DFT results

Task: estimate the r²SCAN result for Ag2 Al1 Ga1 O4 in P-3m1, no. 164.
Answer: volume of the unit cell (8 atoms) 91.92 Å³

Q: What does GGA-PBE give for Ge1 Mg1 O6 Si1 Zn1 in R3, no. 146?
A: The volume of the unit cell (hexagonal axes, 30 atoms) is 292.5 Å³ and the volume per atom is 9.751 Å³.

Task: estimate the GGA-PBEsol result for Ba3 Rh1 in Cmcm, no. 63.
Answer: volume of the unit cell (16 atoms) 641.3 Å³ and volume per atom 40.08 Å³

Q: What does rev-vdW-DF2 give for S1 Sb4 Se1 Te4 in Pm, no. 6?
A: The volume of the unit cell is 307.6 Å³ and the number of atoms in the cell is 10.

Q: What does r²SCAN give for Sr3WCr2MnCu2 in P-3m1?
A: The volume of the unit cell (36 atoms) is 950.0 Å³ and the volume per atom is 26.39 Å³.

Q: What does r²SCAN give for Ca2SnTe3 in P-3m1?
A: The volume of the unit cell is 196.6 Å³ and the number of formula units Z is 1.

Task: estimate the r2SCAN+rVV10 result for Al1 Cd8 in I4/mmm, no. 139.
Answer: volume of the unit cell 373.5 Å³ and number of formula units Z 2

Q: What does GGA-PBEsol give for Cu1 Pt4 in I4/m, no. 87?
A: The volume of the unit cell is 143.8 Å³ and the number of formula units Z is 2.

Task: estimate the PET-OMAD-S (machine-learned potential) result for CrB-type CaSi.
Answer: volume of the unit cell (Z = 4) 184.1 Å³

Task: estimate the GGA-PBE result for Al2 C1 N1 Zr4 in P-3m1, no. 164.
Answer: volume of the unit cell 135.4 Å³, number of formula units Z 1 and volume per atom 16.93 Å³

Q: What does r2SCAN+rVV10 give for K4 Np3 Se8 Y1 in R-3m, no. 166?
A: The volume of the unit cell (hexagonal axes) is 1435 Å³ and the number of atoms in the cell is 48.

Q: What does HSE give for Ga1 Si3 Sr2 in Pmm2, no. 25?
A: The volume of the unit cell is 139.2 Å³ and the number of atoms in the cell is 6.